First-principles data

Calculations on Ir5In7 (I4mm) with r²SCAN yield an absorption of a small sphere in water (400 to 700 nm) of 19 μm²/μm³ and an absorption of a small sphere in water (700 to 1350 nm) of 5.3 μm²/μm³. Calculations on monoclinic PtBaAs2 (Cm, no. 8) with r²SCAN+rVV10 yield an absorption of a small sphere in water (400 to 700 nm) of 12 μm²/μm³ and an absorption of a small sphere in water (700 to 1350 nm) of 2.6 μm²/μm³.